1. Hf<sub>2</sub>Ir<sub>2</sub>CoNiAl<sub>2</sub> (P-4m2), +2% uniaxial strain along [100], other dimensions held: PBEsol+DMFT largest lasting moment of a d shell in the paramagnet 0.762 μB, largest instantaneous moment of a d shell 1.541 μB, mass enhancement of the quasiparticles 1.895